DFT results

rev-vdW-DF2 run on CePO4 in P21/c finished: net magnetic moment per formula unit = 1.00 μB
DFT-r2SCAN run on CoPt2Ni in P3m1 (remark: another spin order may be lower) finished: net magnetic moment per formula unit = 3.41 μB
r²SCAN+U run on Sr4Co3IO12 in R-3 finished: net magnetic moment per formula unit = 0.00 μB
r²SCAN+rVV10 run on KCuZrSe3 in Cmcm finished: net magnetic moment per formula unit = 0.00 μB
vdW-DF-C09 run on La2CoTiO6 in Fm-3m (remark: another spin order may be lower) finished: net magnetic moment per formula unit = 1.00 μB
r²SCAN+D3 run on gallium monotelluride (GaTe) in R3m finished: net magnetic moment per formula unit = 0.00 μB
DFT-r2SCAN run on LaAuAl in Cmc21 finished: net magnetic moment per formula unit = 0.00 μB
r²SCAN+rVV10 run on LiCuCl4 in P21/c finished: net magnetic moment per formula unit = 0.00 μB
DFT-r2SCAN run on ZrSc3Co8Al4 in Pm-3m (remark: doubtful; another spin order may be lower) finished: net magnetic moment per formula unit = 3.75 μB
r²SCAN+rVV10 run on Fe5Si in P-3m1 finished: net magnetic moment per formula unit = 12.35 μB
DFT-PBEsol run on ZrTiCo2 in Fm-3m finished: net magnetic moment per formula unit = 0.98 μB
DFT-r2SCAN run on BaSrMn2O6 in Fm-3m (remark: not the ground state) finished: net magnetic moment per formula unit = 6.09 μB
DFT-r2SCAN run on GdV3O6 in C2/m finished: net magnetic moment per formula unit = 0.00 μB
r²SCAN+rVV10 run on Sc3SnO in Cmcm finished: net magnetic moment per formula unit = 0.00 μB
DFT-PBE run on Fe2P-type hafnium(IV) oxide finished: net magnetic moment per formula unit = 0.00 μB